First-principles data

At the r²SCAN level, Ba2AlNpS6 [Fm-3m, cubic] shows a ΔHf of -1.83 eV per atom.

According to r2SCANh, EuAuSb [P63/mmc, hexagonal] has a Debye temp. of 203 K.

At the HSE level, 4M-YSeF shows a computed band gap Eg of 3.05 eV.

According to r²SCAN, YMgAl [P-62m, hexagonal] has a r.m.s. band velocity at the Fermi level of 0.44 ×10⁶ m/s, a Fermi-level density of states g(EF) summed over spin of 0.16 per eV per atom, an electron-phonon coupling strength of 0.10, an electron-phonon coupling parameter for transport of 0.11, a λtr-weighted median phonon energy of 16 meV and a phonon energy ħω below which 50% of the resistivity ρ(77 K) arises of 13 meV.